DFT results

Formula & Space group & Functional & Result \\
\hline
Ga2La2Si & No. 12 & DFT-r2SCAN & La 5d orbital occupancy per atom 2.2; La 5d-band center vs. E_F (occupied states) -1.83 eV; La 4f orbital occupancy per atom 0.1; La 4f-band center vs. E_F (occupied states) -1.52 eV; Ga 4s orbital occupancy per atom 1.1; Ga 4s-band center vs. E_F (occupied states) -6.43 eV \\
AlSc3Ge2 & No. 71 & DFT-r2SCAN & Sc 3d orbital occupancy per atom 1.9; Sc 3d-band center vs. E_F (occupied states) -1.85 eV; Al 3p orbital occupancy per atom 2.3; Al 3p-band center vs. E_F (occupied states) -3.49 eV; Ge 4s orbital occupancy per atom 1.4; Ge 4s-band center vs. E_F (occupied states) -8.81 eV \\
Ni2KP2 & No. 12 & DFT-r2SCAN & K 3p orbital occupancy per atom 6.0; K 3p-band center vs. E_F (occupied states) -15.01 eV; Ni 3d orbital occupancy per atom 8.9; Ni 3d-band center vs. E_F (occupied states) -2.66 eV; P 3p orbital occupancy per atom 3.9; P 3p-band center vs. E_F (occupied states) -4.31 eV \\
Hf4AuC2Bi & No. 187 & DFT-r2SCAN & Bi 6s orbital occupancy per atom 1.7; Bi 6s-band center vs. E_F (occupied states) -12.04 eV; Bi 6p orbital occupancy per atom 3.4; Bi 6p-band center vs. E_F (occupied states) -4.06 eV \\
CrMnAgS4 & No. 74 & DFT-r2SCAN & Ag 4d orbital occupancy per atom 9.7; Ag 4d-band center vs. E_F (occupied states) -3.88 eV; Mn 3d orbital occupancy per atom 5.2; Mn 3d-band center vs. E_F (occupied states) -3.80 eV; Cr 3d orbital occupancy per atom 4.7; Cr 3d-band center vs. E_F (occupied states) -2.43 eV \\
Bi2BaO6 & No. 162 & DFT-r2SCAN & Ba 5p orbital occupancy per atom 6.0; normalized first moment of the occupied Ba 5p projected density of states about the VBM -9.69 eV; Bi 6s orbital occupancy per atom 1.0; normalized first moment of the occupied Bi 6s projected density of states about the VBM -8.11 eV; Bi 6p orbital occupancy per atom 1.1; normalized first moment of the occupied Bi 6p projected density of states about the VBM -3.24 eV \\
In2AgY3 & No. 123 & DFT-r2SCAN & Y 4d orbital occupancy per atom 2.1; Y 4d-band center vs. E_F (occupied states) -1.95 eV; Ag 4d orbital occupancy per atom 9.7; Ag 4d-band center vs. E_F (occupied states) -5.23 eV; In 5s orbital occupancy per atom 1.2; In 5s-band center vs. E_F (occupied states) -5.80 eV \\
TiPd4Zn2Ga & P4/mmm & DFT-r2SCAN & Ga 4s orbital occupancy per atom 1.2; Ga 4s-band center vs. E_F (occupied states) -7.49 eV; Ga 4p orbital occupancy per atom 2.6; Ga 4p-band center vs. E_F (occupied states) -3.97 eV \\